When a gallium-on-copper antisite in CuGa2AsTe2 (I-4m2, #119) (optimal growth conditions for forming the defect) is calculated with r²SCAN+rVV10 with HSE06 band edges (remark: further charges may be stable), the formation energy with the Fermi level at midgap is 1.31 eV.

We ran r²SCAN with HSE06 band edges on nitrogen replacing sulfur in CuAu-ordered CuAlS2 (optimal growth conditions for forming the defect) (remark: further charges may be stable) and found that its formation energy with the Fermi level at midgap is 1.34 eV.

We ran r²SCAN+rVV10 with HSE06 band edges on Li on Cd's site in Cd3Se2S (Cc) (site 4a at 0 0.08 0, in the growth that favours it most) and found that its formation energy with the Fermi level at midgap is 0.46 eV.

We ran r²SCAN with HSE06 band edges on aluminum replacing zinc in Cu2ZnSiSe4 (Pmn2_1, #31) (optimal growth conditions for forming the defect) and found that its formation energy with the Fermi level at midgap is 0.88 eV.

We ran r²SCAN with HSE06 band edges on Nd vacancy in Sr2NdTaO6 (P21/c) (in the growth that favours it most) and found that its formation energy with the Fermi level at midgap is 0.62 eV.

When antimony replacing tin in copper zinc tin sulfide Cu2ZnSnS4 (I-4, #82) (optimal growth conditions for forming the defect) is calculated with r²SCAN with HSE06 band edges, the formation energy with the Fermi level at midgap is 0.96 eV.

We ran r²SCAN+rVV10 with HSE06 band edges on interstitial Pd in Ta2PdS6 (C2/m) (in the growth that favours it most) (remark: further charges may be stable) and found that its formation energy with the Fermi level at midgap is 0.27 eV.

We ran r²SCAN with HSE06 band edges on nitrogen replacing oxygen in dmitryivanovite (CaAl2O4) (lattice site 4e (0.21, 0.07, 0.04), growth environment where the defect forms most readily) and found that its formation energy with the Fermi level at midgap is 2.32 eV.

When a selenium-on-tellurium antisite in ordered ZnTe0.2Se0.8 (I-4m2, #119) (optimal growth conditions for forming the defect) is calculated with r²SCAN with HSE06 band edges (remark: Its formation energy is below zero at every Fermi level, so either the crystal takes up this defect in bulk, or a competing phase that would limit it isn't listed), the formation energy with the Fermi level at midgap is -0.14 eV.

We ran r²SCAN with HSE06 band edges on sulfur replacing chlorine in cubic antiperovskite Na3OCl (optimal growth conditions for forming the defect) (remark: further charges may be stable) and found that its formation energy with the Fermi level at midgap is 0.54 eV.

We ran r²SCAN with HSE06 band edges on O vacancy in Zn4B6O13 (I-43m) (site 24g at 0.14 0.14 0.42, in the growth that favours it most) (remark: further charges may be stable) and found that its formation energy with the Fermi level at midgap is 0.76 eV.

We ran r²SCAN with HSE06 band edges on sulfur replacing oxygen in tin tungsten oxide Sn5W8O22 (P6_3/m, #176) (Wyck. 2a, frac. coords. 0 0 0.25, most defect-favoring growth limit) and found that its formation energy with the Fermi level at midgap is 1.23 eV.